DFT results

Crystal & Space group & System & Method & Remark & Result \\
\hline
Sr-Pt-Au compound Sr$_{6}$PtAu$_{2}$ & P2$_{1}$/c & - & DFT-r2SCAN & - & total DOS at the Fermi energy calculated with SOC 0.57 per eV per atom \\
K4Sb3 & Cmcm & - & r²SCAN+rVV10 & - & ε′(633 nm) 10; imaginary part of the dielectric function at 633 nm 4.2 \\
karrooite (MgTi2O5) & Cmcm & - & LAK & - & C$_{33}$ 266 GPa; C$_{44}$ 80.1 GPa; C$_{66}$ 57.1 GPa \\
Ca$_{6}$O$_{2}$Se$_{3}$ & C2/m & -0.5% biaxial strain in the (001) plane & PET-MAD-S 1.6 (machine-learned potential) & without LO-TO splitting & highest optical phonon frequency at Γ 310 cm^-1 \\
hexagonal ZIS & P$\bar{3}$m1 & - & r²SCAN+rVV10 & - & formation energy per atom -0.76 eV per atom \\
AsInO$_{3}$ & R3m & - & DFT-r2SCAN & - & Fröhlich coupling constant α for electrons 1.52; polaron binding energy for electrons 98 meV; polaron-renormalized electron effective mass 0.65 m₀; hole Fröhlich coupling constant 3.43; polaron binding energy for holes 227 meV; polaron effective mass m$_{p}$* (holes) 5.4 m₀ \\
calcium silver phosphide CaAgP & Pnma & - & DFT-r2SCAN & - & rms atomic displacement of calcium per Cartesian direction at 0 K 0.050 angstrom; rms atomic displacement of silver per Cartesian direction at 0 K 0.046 angstrom; rms atomic displacement of phosphorus per Cartesian direction at 0 K 0.051 angstrom \\
Sc2InGaO6 & P-3m1 & at 3 GPa & DFT-r2SCAN & - & softest optical mode frequency at q = 0 (negative if unstable) 69.50 cm^-1 \\
strontium gold scandium oxide Sr$_{2}$AuScO$_{6}$ & Fm$\bar{3}$m & - & DFT-r2SCAN & has imaginary modes & softest phonon mode frequency (negative if unstable) -143 cm^-1; upper limit of the phonon spectrum 819 cm^-1 \\
yttrium iron cobalt boride YFe$_{3}$CoB & P6/mmm & - & DFT-r2SCAN & - & EFG tensor eigenvalue V$_{zz}$ for Fe -5.66 ×10²¹ V/m²; EFG asymmetry parameter η at the Fe site 0.80; EFG tensor eigenvalue V$_{zz}$ for Co -9.33 ×10²¹ V/m²; EFG asymmetry parameter η at the Co site 0.00; magnitude of the Co quadrupole coupling constant 94.7 MHz; Co NQR frequency ν$_{NQR}$ (highest line) 20.3 MHz \\
Pb$_{4}$ZrTi$_{3}$O$_{12}$ (PZT 25/75) & I4mm & - & DFT-r2SCAN & - & max. EO coefficient r$_{ij}$ 24.9 pm/V; maximum electro-optic figure of merit n³r 354 pm/V; max. EO figure of merit n³r/ε$_{r}$ (ε$_{r}$ parallel to the field) 6.91 pm/V \\
cinnabar (mercury sulfide) & P3$_{2}$21 & - & r²SCAN+rVV10 and r²SCAN & - & maximum thickness-shear electromechanical coupling coefficient k² 7.0 %; maximum e$_{31}$,f of a clamped film 0.52 C/m²; (e$_{31}$,f²/ε)_max 2.1 GPa \\
As$_{2}$SbSeY$_{4}$ & P2/m & - & r²SCAN+rVV10 & - & centroid of the occupied As 4s PDOS (E$_{F}$ = 0) -11.27 eV; number of electrons in occupied 4p states per As atom 4.0; centroid of the occupied As 4p PDOS (E$_{F}$ = 0) -3.17 eV; number of electrons in occupied 4p states per Se atom 4.7; centroid of the occupied Se 4p PDOS (E$_{F}$ = 0) -4.58 eV \\
copper magnesium zinc selenide CuMgZn$_{2}$Se$_{4}$ & I$\bar{4}$2m & - & DFT-r2SCAN & - & rms atomic displacement of copper per Cartesian direction at 0 K 0.051 angstrom; rms atomic displacement of magnesium per Cartesian direction at 0 K 0.062 angstrom; rms atomic displacement of zinc per Cartesian direction at 0 K 0.050 angstrom; rms atomic displacement of selenium per Cartesian direction at 0 K 0.045 angstrom \\
CrGeO$_{4}$ & P$\bar{4}$2$_{1}$m & on the lattice of MoGeO4 & TPSS & - & net magnetic moment μ 0.33 μB per atom \\
Ba-Ir-Ag compound Ba$_{4}$Ir$_{3}$Ag & Pm & - & DFT-r2SCAN & - & Ir–Ir nearest-neighbor distance 2.42 angstrom; shortest Ir–Ag bond length 2.77 angstrom; shortest Ba–Ir bond length 3.12 angstrom \\